Computed values

tetragonal RbBC<sub>4</sub>N<sub>4</sub> (I4<sub>1</sub>/a, no. 88)
functional: r2SCAN
electron density of states mass: 18 m_e
effective density of conduction states at 300 K: 1.9e+21 per cm³
distance to the next conduction band: 0.00 eV
hole mass: 13 m_e
hole density of states mass: 16 m_e
effective density of valence states at 300 K: 1.6e+21 per cm³

rhombohedral NpEu<sub>6</sub>O<sub>12</sub> (R-3, no. 148)
functional: r2SCAN
electron density of states mass: 7.5 m_e
effective density of conduction states at 300 K: 5.1e+20 per cm³
distance to the next conduction band of its spin: 0.00 eV
distance to the conduction bottom of the other spin: 1.62 eV
hole mass: 7.4 m_e
hole density of states mass: 9.3 m_e

orthorhombic HfCaCsF<sub>7</sub> (Cmcm, no. 63)
functional: r2SCAN
electron density of states mass: 1.1 m_e
effective density of conduction states at 300 K: 3e+19 per cm³
distance to the next conduction band: 0.13 eV
hole mass: 15 m_e
hole density of states mass: 18 m_e
effective density of valence states at 300 K: 1.9e+21 per cm³

orthorhombic Cd<sub>3</sub>HgS<sub>4</sub> (Pmn2<sub>1</sub>, no. 31)
functional: r2SCAN+rVV10
electron density of states mass: 0.13 m_e
effective density of conduction states at 300 K: 1.2e+18 per cm³
distance to the next conduction band: 1.40 eV
hole mass: 1.1 m_e
hole density of states mass: 1.7 m_e
effective density of valence states at 300 K: 5.4e+19 per cm³

cubic RhAlAc<sub>2</sub>O<sub>6</sub> (Fm-3m, no. 225)
functional: r2SCAN
electron density of states mass: 1.5 m_e
effective density of conduction states at 300 K: 4.8e+19 per cm³
distance to the next conduction band: 1.28 eV
hole mass: 2.4 m_e
hole density of states mass: 12 m_e
effective density of valence states at 300 K: 1e+21 per cm³

monoclinic C<sub>4</sub>H<sub>6</sub>NO<sub>5</sub>Rh (P2<sub>1</sub>/c, no. 14)
functional: r2SCAN+rVV10
electron density of states mass: 24 m_e
effective density of conduction states at 300 K: 2.9e+21 per cm³
distance to the next conduction band: 0.00 eV
hole mass: 4.4 m_e
hole density of states mass: 12 m_e
effective density of valence states at 300 K: 1e+21 per cm³

trigonal Ag<sub>2</sub>SrTe<sub>2</sub> (P-3m1, no. 164)
functional: r2SCAN+rVV10
electron density of states mass: 0.15 m_e
effective density of conduction states at 300 K: 1.4e+18 per cm³
distance to the next conduction band: 0.67 eV
hole mass: 0.49 m_e
hole density of states mass: 0.90 m_e
effective density of valence states at 300 K: 2.1e+19 per cm³

SrMnO2I (Cmcm)
functional: r2SCAN+U
electron density of states mass: 9.4 m_e
effective density of conduction states at 300 K: 7.2e+20 per cm³
distance to the next conduction band of its spin: 0.00 eV
hole mass: 0.98 m_e
hole density of states mass: 6.3 m_e
effective density of valence states at 300 K: 4e+20 per cm³

HgRuBr2F4 (C2/m)
functional: r2SCAN+rVV10
electron density of states mass: 20 m_e
effective density of conduction states at 300 K: 2.3e+21 per cm³
distance to the next conduction band of its spin: 0.29 eV
hole mass: 10 m_e
hole density of states mass: 12 m_e
effective density of valence states at 300 K: 1e+21 per cm³

tetragonal Mg<sub>3</sub>Tl<sub>4</sub>Cl<sub>10</sub> (I4/mmm, no. 139)
functional: r2SCAN+rVV10
electron density of states mass: 1.6 m_e
effective density of conduction states at 300 K: 5e+19 per cm³
distance to the next conduction band: 0.13 eV
hole mass: 2.2 m_e
hole density of states mass: 5.3 m_e
effective density of valence states at 300 K: 3.1e+20 per cm³

monoclinic Gd[B(OH)<sub>4</sub>](SO<sub>4</sub>)·2H<sub>2</sub>O (P2<sub>1</sub>/m, no. 11)
functional: r2SCAN+rVV10
electron density of states mass: 39 m_e
effective density of conduction states at 300 K: 6.2e+21 per cm³
distance to the next conduction band of its spin: 0.00 eV
distance to the conduction bottom of the other spin: 1.33 eV
hole mass: 14 m_e
hole mass within layers: 13 m_e

rhombohedral RbFrAt<sub>2</sub> (R-3m, no. 166)
functional: r2SCAN+rVV10
electron density of states mass: 0.28 m_e
effective density of conduction states at 300 K: 3.7e+18 per cm³
distance to the next conduction band: 1.98 eV
hole mass: 2.3 m_e
hole density of states mass: 3.9 m_e
effective density of valence states at 300 K: 2e+20 per cm³

KLi3TiO4 (P-1)
functional: r2SCAN
electron density of states mass: 17 m_e
effective density of conduction states at 300 K: 1.7e+21 per cm³
distance to the next conduction band: 0.00 eV
hole mass: 5.9 m_e
hole density of states mass: 6.6 m_e
effective density of valence states at 300 K: 4.2e+20 per cm³

Bi2Se2S (R-3m)
functional: r2SCAN+rVV10
electron density of states mass: 0.19 m_e
effective density of conduction states at 300 K: 2.2e+18 per cm³
distance to the next conduction band: 1.09 eV
hole mass: 0.35 m_e
hole density of states mass: 0.32 m_e
effective density of valence states at 300 K: 4.6e+18 per cm³

tetragonal AlAgSe<sub>2</sub> (P-4m2, no. 115)
functional: r2SCAN+rVV10
electron density of states mass: 0.16 m_e
effective density of conduction states at 300 K: 1.7e+18 per cm³
distance to the next conduction band: 1.35 eV
hole mass: 1.0 m_e
hole density of states mass: 2.6 m_e
effective density of valence states at 300 K: 1.1e+20 per cm³

monoclinic Li<sub>3</sub>MnSiO<sub>7</sub>C (P2<sub>1</sub>/m, no. 11)
functional: r2SCAN+U
electron density of states mass: 9.5 m_e
effective density of conduction states at 300 K: 7.4e+20 per cm³
distance to the next conduction band of its spin: 0.00 eV
hole mass: 20 m_e
hole density of states mass: 15 m_e
effective density of valence states at 300 K: 1.4e+21 per cm³

triclinic C<sub>7</sub>H<sub>3</sub>Cl<sub>2</sub>NO<sub>4</sub> (P-1, no. 2)
functional: r2SCAN+rVV10
electron density of states mass: 5.8 m_e
effective density of conduction states at 300 K: 3.5e+20 per cm³
distance to the next conduction band: 0.01 eV
hole mass: 2.7 m_e
hole density of states mass: 4.1 m_e
effective density of valence states at 300 K: 2.1e+20 per cm³

triclinic C<sub>6</sub>H<sub>12</sub>Cl<sub>4</sub>N<sub>2</sub>O<sub>2</sub>Sn (P-1, no. 2)
functional: r2SCAN+rVV10
electron density of states mass: 3.1 m_e
effective density of conduction states at 300 K: 1.4e+20 per cm³
distance to the next conduction band: 0.03 eV
hole mass: 5.8 m_e
hole density of states mass: 6.1 m_e
effective density of valence states at 300 K: 3.8e+20 per cm³